{"formula": "(C5H9N2)(HF2)", "sg": "P21/m, No. 11", "xc": "HSE06", "calculated minimum direct band gap [eV]": 5.27}
{"formula": "K7Ta(SO4)6", "sg": "R-3, No. 148", "xc": "HSE06", "calculated minimum direct band gap [eV]": 5.32, "calculated band gap including spin-orbit coupling [eV]": 5.19, "calculated Eg^dir (with SOC) [eV]": 5.21}
{"formula": "Li3UN3", "sg": "I4mm, No. 107", "xc": "HSE06", "calculated minimum direct band gap [eV]": 1.07, "calculated band gap including spin-orbit coupling [eV]": 1.07, "ρ [g/cm3]": 5.99, "E_compound − E_competing phases [meV/atom]": 116}
{"formula": "CuMnSiO4", "sg": "F222, No. 22", "xc": "r2SCAN+U", "calculated minimum direct band gap [eV]": 0.93}